We ran r2SCAN on NaAu4Ga2 [P21/c] and found that its Au 5d orbital occupancy per atom is 9.7, its E_F-referenced center of mass of the occupied Au 5d partial DOS is -4.86 eV, its Ga 4s orbital occupancy per atom is 1.4, its E_F-referenced center of mass of the occupied Ga 4s partial DOS is -6.73 eV, its Ga 4p orbital occupancy per atom is 2.5 and its E_F-referenced center of mass of the occupied Ga 4p partial DOS is -3.84 eV.

When BaMnSbF [P4/nmm] is calculated with r²SCAN+rVV10 shifted to the HSE06 gap, the ordinary refractive index at 589 nm is 3.20 and the refractive index for 589 nm light polarised parallel to the c-axis is 2.93.

We ran r2SCAN on CuInSiTe4 [I-4] and found that its CBM effective mass is 0.25 m0.

When a V_Si-V_Si pair in 4H-silicon carbide is calculated with r2SCAN (remark: v_Si–v_Si(-3) can rearrange into a lower defect; the host may rearrange around v_Si–v_Si(-3); v_Si can rearrange into a lower defect), the pairing energy (positive means attraction) for V_Si^2- + V_Si^- → (V_Si–V_Si)^3- is -0.83 eV.